First-principles data

[DFT-r2SCAN] Li3Ti8N12 [Cmmm, orthorhombic]: unit-cell volume = 444.8 Å³, number of formula units Z = 2
[DFT-PBEsol] thallium hexachlorostannate [Fm-3m, cubic]: cell volume V (36 atoms) = 960.1 Å³, volume per atom = 26.67 Å³
[DFT-r2SCAN] PbCd2S3 [Imm2, orthorhombic]: unit cell volume (Z = 2) = 340.7 Å³
[DFT-r2SCAN] Ti2Os4AlSb [P4/mmm]: volume of the unit cell = 118.1 Å³, number of formula units Z = 1, volume per atom = 14.76 Å³
[HSE06+D3(BJ)] ordered Ga0.875Al0.125Se [P3m1, trigonal]: volume of the conventional unit cell = 377.9 Å³, number of atoms in the cell = 16
[r²SCANh] Tm4Mo4O11 [Pbam]: unit cell volume (76 atoms) = 916.6 Å³
[DFT (LDA)] ordered Zr0.5Ti0.5O2 [P-4m2, tetragonal]: unit cell volume = 60.36 Å³, number of atoms in the cell = 6
[DFT-r2SCAN] ScFeAl [Amm2, orthorhombic]: volume of the conventional unit cell (24 atoms) = 388.8 Å³
[r²SCAN+rVV10] Na2LiIBr6 [P1, triclinic]: volume of the conventional unit cell = 311.3 Å³, number of formula units Z = 1
[DFT-PBEsol] HfTiWC2 [R3m, rhombohedral]: conventional cell volume (hexagonal axes, Z = 3) = 184.3 Å³, volume per atom = 12.29 Å³
[BEEF-vdW] Hf2PdO [Cmcm, orthorhombic]: cell volume = 245.1 Å³, number of formula units Z = 4
[DFT-PBEsol] ScAlN2 [P4/nmm, tetragonal]: cell volume V = 79.20 Å³, number of formula units Z = 2